Calculated properties

NdCo2P2 (space group I4/mmm) | r2SCAN+SOC | total magnetic moment: 4.71 μB per formula unit
EuSb2TeO8 (space group C2) | DFT-r2SCAN | magnetic moment: 0.00 μB/formula unit
Rb2NbI4Cl2 (space group C2/m) | r2SCAN+rVV10 | total spin moment: 0.00 μB/formula unit
rhombohedral Ni3W (space group R-3m, #166) | OFR2 (remark: another spin order may be lower) | magnetic moment: 1.83 μB/formula unit
tetragonal Cu3Ir (space group I4/mmm, #139) | DFT-r2SCAN | net moment: 0.00 μB/formula unit
cubic Al4Co8Nb3W (space group Pm-3m, #221) | DFT-PBEsol (remark: another spin order may be lower) | net magnetic moment per formula unit: 8.18 μB
monoclinic Fe5Ni7 (space group C2/m, #12) | PBEsol+SOC | total spin moment: 17.2 μB per formula unit
Sr4Cu(PO4)3 (space group I-42d) | DFT-r2SCAN | net magnetic moment per formula unit: 0.00 μB
NaCr3O8 (space group C2/m) | r2SCAN+U | total magnetic moment: 0.00 μB/formula unit
monoclinic B3Ce (space group P2/m, #10) | DFT-PBE | total magnetic moment per formula unit: 0.00 μB
NH4TlGe2Cl6 (space group Pc) | r2SCAN+rVV10 | magnetic moment per formula unit: 0.00 μB
cubic LuMnRh2 (space group Fm-3m, #225) | r2SCAN+rVV10 | total spin moment: 4.57 μB/formula unit
orthorhombic InNb3O6 (space group Immm, #71) | DFT-r2SCAN | magnetic moment per formula unit: 0.00 μB
cubic CdO6ReSr2 (space group Fm-3m, #225) | TASK (remark: another spin order may be lower) | net moment per formula unit: 1.0 μB
trigonal Al3Cu2Ti3 (space group P3m1, #156) | DFT-r2SCAN (remark: another spin order may be lower) | magnetic moment: 2.52 μB/formula unit
triclinic Gd15O24Pb (space group P1, #1) | DFT-r2SCAN (remark: the magnetic order is undecided) | magnetic moment: 21.00 μB/formula unit
Ca4Co3Ir3Pb2 (space group R-3m) | DFT (LDA) (remark: another spin order may be lower) | net magnetic moment: 3.61 μB per formula unit
tetragonal InPS4 (space group I-4, #82) | DFT (LDA) | total spin moment: 0.00 μB per formula unit
orthorhombic AlCoNiSc2 (space group Imm2, #44) | DFT-r2SCAN | total spin moment: 0.00 μB/formula unit
tetragonal Ag2GaZr (space group I4/mmm, #139) | DFT-r2SCAN | net magnetic moment: 0.00 μB per formula unit
monoclinic GeO5V2 (space group C2/c, #15) | DFT-r2SCAN | net moment: 4.0 μB/formula unit
B19 PdTi (space group Pmma, #51) | r2SCAN+rVV10 (remark: in its own antiferromagnetic order) | magnetic moment: 0.00 μB/formula unit
rhombohedral CoI2 (cobalt(II) iodide) (space group R-3m, #166) | r2SCAN+rVV10 | net moment per formula unit: 0.00 μB
cubic AgNa (space group Fd-3m, #227) | r2SCAN+rVV10 | net magnetic moment per formula unit: 0.00 μB